## PbS (space group No. 63)
r2SCAN+rVV10 results
barrier to sliding: 1.24 meV/Å²
barrier to sliding, at the harder gap if there are two: 1.24 meV/Å²

## CrSe$_2$ (space group No. 164)
optB88-vdW results
barrier to sliding: 5.64 meV/Å²
barrier to sliding, at the harder gap if there are two: 5.64 meV/Å²

## 1T-SSeTi
r2SCAN+rVV10 results
barrier to sliding: 3.02 meV/Å²
barrier to sliding, at the harder gap if there are two: 3.02 meV/Å²

## 1T-PtSe$_2$
r2SCAN+D4 results
barrier to sliding: 3.18 meV/Å²